According to r2SCAN meta-GGA, NiRuPt₂ (No. 47) has a 3d orbital population per Ni atom (occupied states) of 8.8, a centre of gravity of the occupied Ni 3d states with respect to the Fermi energy of -1.87 eV, a 4d orbital population per Ru atom (occupied states) of 7.2, a centre of gravity of the occupied Ru 4d states with respect to the Fermi energy of -3.11 eV, a 5d orbital population per Pt atom (occupied states) of 8.9 and a centre of gravity of the occupied Pt 5d states with respect to the Fermi energy of -4.09 eV.

At the PBEsol+U+D3(BJ) level, cesium sodium scandium chloride double perovskite (on the lattice of Cs2NaTbCl6) shows a calculated minimum direct band gap of 3.966 eV.

At the r2SCAN meta-GGA level, strontium pernitride (SrN₂) (No. 139) shows a mean Bader effective charge Q_B of Sr of 1.54 e and a mean Bader effective charge Q_B of N of -0.77 e.

According to r2SCAN+rVV10, F-43m SiGe(110) covered by P6₃/mmc Ti₂InN(0001) has a smallest cross-interface atomic separation of 2.45 Å and an interface dipole (ID) of 0.10 eV.